Calculated properties

CaMgYTaO$_{6}$ (space group F$\bar{4}$3m); SevenNet-l3i5 (machine-learned potential); volume: 12 Å³ per atom
La$_{4}$SiBiTe$_{2}$ (space group P2/m); r²SCAN+rVV10; C46: 19.9 GPa
BaSrPd$_{2}$ (space group Pmc2$_{1}$); DFT-r2SCAN; ħω_p: 1.13 eV; Fermi-surface rms average of v$_{F}$: 2.89 ×10⁵ m/s; ρλ: 120 ×10⁻¹⁶ Ω m²; minimum plasma energy ħω_p: 0.89 eV; maximum Drude plasma frequency: 1.44 eV; ρ × λ (best axis): 75.1 ×10⁻¹⁶ Ω m²
tetragonal YNbO4 (space group I41/a), interstitial Y; r²SCAN with HSE06 band edges (remark: further charges may be stable); no-phonon line energy for hole trapping by the defect in charge state +2: 3.37 eV; Franck–Condon shift for hole capture at charge +2: 0.98 eV; average phonon energy for hole capture in charge state +2: 66 meV; lower-bound Huang-Rhys factor for capture of a hole by the defect with charge +2: 14.8; classical energy barrier for hole capture by multiphonon emission at charge +2: 1.46 eV; emission peak energy for radiative hole capture in charge state +2: 2.39 eV
CuVO(SeO3)2 (space group P21/c); r²SCAN+rVV10; electron effective mass along c: 4.8 m_e
YPd$_{3}$Au$_{4}$ (space group Immm); DFT-r2SCAN; C44: 37.7 GPa; C55: 45.0 GPa; C66: 59.2 GPa
TaNbSiC$_{3}$ (space group P3m1); DFT-PBEsol; formation energy per atom: 0.1 eV/atom
cubic Ba2CoWO6 (space group Fm-3m); B3LYP; calculated direct band gap: 3.75 eV
MgIn3 (space group Pm-3m); DFT-r2SCAN; minimum Mg–In interatomic distance: 3.25 angstrom
cubic VN(100)/hexagonal MgTe(10$\bar{1}$0) interface; r²SCAN+rVV10 (remark: this method failed a lab check: work of separation); work of separation per unit area: 0.64 J/m2
ZrTaFe (space group Imma); DFT-r2SCAN; volume: 17 Å³ per atom
wurtzite ZnO, zinc–copper complex (Zn$_{\mathrm{i}}$–Cu$_{\mathrm{Zn}}$); DFT-HSE06; M$_{tot}$ (q = +1): 0 μ_B
ScTi$_{5}$ (space group P$\bar{6}$2m); PET-OMAD-S (machine-learned potential); formation energy per atom: 0.0 eV/atom
K3MnCrO8 (space group R3m), holes; HSE06 with spin–orbit coupling; absolute Seebeck coefficient S(T = 600 K) at doping level N = 1e+18 cm⁻³: 770 uV/K; absolute Seebeck coefficient S(T = 600 K) at doping level N = 1e+19 cm⁻³: 572 uV/K; absolute Seebeck coefficient S(T = 600 K) at doping level N = 1e+20 cm⁻³: 376 uV/K; absolute Seebeck coefficient S(T = 600 K) at doping level N = 1e+21 cm⁻³: 194 uV/K
MgInGa (space group Amm2); DFT-r2SCAN; ħω_p: 8.64 eV; Fermi-surface rms average of v$_{F}$: 12.8 ×10⁵ m/s; ρλ: 8.86 ×10⁻¹⁶ Ω m²; minimum plasma energy ħω_p: 8.40 eV; maximum Drude plasma frequency: 8.98 eV; ρ × λ (best axis): 8.19 ×10⁻¹⁶ Ω m²
α-Al(111)/orthorhombic YCrO$_{3}$(001) interface; r²SCAN+rVV10 (remark: this method failed a lab check: work of separation); work of separation per unit area: 1.89 J/m2